Simulation summary

monoclinic SiGeO₄ (space group C2/c, monoclinic) by GGA-PBEsol => unit cell volume 599.0 Å³, number of formula units Z 8
tetragonal CaSrLi₂N₂ (space group P4mm, tetragonal) by r2SCAN meta-GGA => unit cell volume 79.08 Å³, number of formula units Z 1
orthorhombic AuRbCsP (space group Ama2, orthorhombic) by HSE06 hybrid DFT => unit cell volume 542.5 Å³, number of atoms in the cell 16
Ca3Ni7Ag2 (space group R-3m) by r2SCAN meta-GGA => unit cell volume (hexagonal axes) 556.9 Å³, number of atoms in the cell 36
ilmenite-type sodium bismuthate by r2SCAN meta-GGA => unit cell volume (hexagonal axes, 30 atoms) 428.7 Å³, volume per atom 14.29 Å³
cobalt chromite spinel by PET-OMat-S (machine-learned potential) => unit cell volume (56 atoms) 611.2 Å³
CuAl3 (space group C2/c) by GGA-PBEsol => unit cell volume 235.8 Å³, number of formula units Z 4
monoclinic Ge₄Sn₂Te₃Se₃ (space group C2/m, monoclinic) by BEEF-vdW => unit cell volume 687.1 Å³, number of formula units Z 2